The (10-10) surface plane of hexagonal YGaO3 (P63cm) (O termination above YGaO, O and YGaO3, from the bulk band edges) was studied in DFT-r2SCAN, where its surface ionization potential equals 5.84 eV.
The (310) surface plane of K3O(NO2) (I4cm) (K termination above K2O2, from the bulk band edges) was studied in DFT-HSE06, where its surface ionization potential equals 2.81 eV.
Within DFT-r2SCAN, the (100) surface of Be2Sn2AsP3 (C2) (ending in half a plane of P over BeSn, from the bulk band edges) is found to have a surface ionization potential of 5.41 eV.
The (10-11) surface plane of BaCa2Se3 (P-3m1) (half a plane of Ba termination above Se, from the bulk band edges) was studied in r²SCAN+rVV10, where its surface ionization potential equals 4.21 eV.
Within TASK, a (001) film of CaTiF6 (about 8 Å thick, with Br for the outermost F) is found to have an ionization potential of 8.15 eV.
The (110) surface of Y3VO7 (C2221) (ending in O over O and O, from the bulk band edges) was studied in DFT-r2SCAN, where its surface ionization potential equals 6.54 eV.
Within DFT-r2SCAN, the (01-12) surface plane of La2CF2 (P-3m1) (LaF termination above C, from the bulk band edges) is found to have a surface ionization potential of 2.85 eV.
Within DFT-HSE06, the (110) surface plane of BaMo(PO4)2 (P-1) (O termination above O, from the bulk band edges) is found to have a surface ionization potential of 6.84 eV.
Within DFT-HSE06, the (210) surface plane of cubic perovskite cesium strontium fluoride (SrF2 termination above CsF, from the bulk band edges) is found to have a surface ionization potential of 8.06 eV.
The (101) surface of RuSi4P4 (P1) (ending in P over P and Si, from the bulk band edges) was studied in DFT-r2SCAN, where its surface ionization potential equals 5.61 eV.
A two-dimensional crystal of VSe2H was studied in DFT (LDA), where its ionization potential equals 5.95 eV.
Within r²SCAN+rVV10, the (010) surface plane of MgHg2Te3 (Cc) (MgHgTe2 termination above Hg2Te2, from the bulk band edges) is found to have a surface ionization potential of 5.32 eV.
Within DFT-HSE06, the (10-1) surface plane of Bi2S6O21 (P-1) (O termination above O (out of S2O2), O, O, S2O (out of S2O2) and 2 O, from the bulk band edges) is found to have a surface ionization potential of 9.68 eV.